We ran PBEsol+SOC on alpha-VSr2O4 (I4/mmm, no. 139) ((100)-plane biaxial strain: +2.4%) and found that its magnetization M is 0.12 μB per atom.
When TiCdLiNaO4 (I-4, no. 82) ((001)-plane biaxial strain: -3%) is calculated with DFT (r2SCAN), the calculated E_g^dir is 4.098 eV.
When Zn2IrY8 (C2/m, no. 12) is calculated with DFT (r2SCAN), the unscreened plasma frequency is 1.99 eV, the Fermi velocity v_F (rms) is 2.81 ×10⁵ m/s, the ρλ is 36.7 ×10⁻¹⁶ Ω m², the ħω_p,min is 1.71 eV, the maximum plasma energy ħω_p is 2.29 eV and the product of bulk resistivity and mean free path (ρ_0λ) along the optimal axis is 29.3 ×10⁻¹⁶ Ω m².
We ran r2SCAN+rVV10 with HSE06 band edges on the TiO2(101) (rutile type)/Sn(100) interface and found that its Schottky barrier height for electrons is 0.352 eV.
We ran DFT (r2SCAN) on the Ga(i) defect in Hf3C2N (P-3m1, no. 164) and found that its change in total magnetization of the cell upon insertion of one Ga atom is 0.00 μB.
When InCu16La15O16S16 (I4mm, no. 107) is calculated with DFT (r2SCAN), the calculated density is 6.15 g cm⁻³, the decomposition energy ΔE_d (compound minus competing phases) is 18 meV atom⁻¹ and the atomisation energy per atom is 5.55 eV per atom.
When the neutral Pd(i) defect in Al2Pd4YLa (P-6m2, no. 187) (32-atom supercell) is calculated with WC, the electronic DOS in a window of about ±0.4 eV centered on the Fermi energy is 0.547 states/eV per atom.
When Zn2Pt2Sr (I4/mmm, no. 139) is calculated with DFT (r2SCAN), the unscreened Drude ħω_p is 3.84 eV, the smallest eigenvalue of the unscreened plasma frequency tensor is 3.74 eV, the quasi-static Q_LSPR (−ε_1/ε_2) at 633 nm is 0.97, the solar-weighted absorptance of an optically thick sample is 33 %, the VLT (10 nm film) is 32 % and the hyperbolic spectral bandwidth Δ(ħω) is 0.00 eV.